First-principles data

Q: What does r²SCAN+rVV10 give for trigonal BiMg2BaSb in #156 (at 600 K)?
A: The median free path (heat carriers) is 22 nm, the median speed (heat carriers) is 1.7 km/s and the median lifetime (heat carriers) is 13 ps.

Q: What does r2SCAN give for MgCO3 in P321 (at 300 K)?
A: The median free path (heat carriers) is 19 nm, the median speed (heat carriers) is 4.2 km/s and the median lifetime (heat carriers) is 4.4 ps.

Task: estimate the r²SCAN+rVV10 result for monoclinic Be2MgTe3 in #9 (at 600 K).
Answer: median free path (heat carriers) 52 nm, median speed (heat carriers) 2.1 km/s and median lifetime (heat carriers) 23 ps

Task: estimate the r²SCAN+U result for monoclinic CrLi2F6 in #14 (at 300 K).
Answer: median free path (heat carriers) 6.9 nm, median speed (heat carriers) 2.8 km/s and median lifetime (heat carriers) 2.4 ps

Task: estimate the r2SCAN result for ZnTiN2 in I-42d (at 300 K).
Answer: median free path (heat carriers) 160 nm, median speed (heat carriers) 3.6 km/s and median lifetime (heat carriers) 40 ps

Q: What does r2SCAN give for monoclinic SrCaO4 in #5 (at 300 K)?
A: The median free path (heat carriers) is 20 nm, the median speed (heat carriers) is 3.0 km/s and the median lifetime (heat carriers) is 6.3 ps.

Task: estimate the r2SCAN result for cubic In2MgCa in #225 (at 300 K).
Answer: median free path (heat carriers) 7.4 nm, median speed (heat carriers) 1.6 km/s and median lifetime (heat carriers) 4.5 ps

Q: What does r2SCAN give for SrMgP3O2N5 in P21/c (at 600 K)?
A: The median free path (heat carriers) is 16 nm, the median speed (heat carriers) is 3.7 km/s and the median lifetime (heat carriers) is 3.8 ps.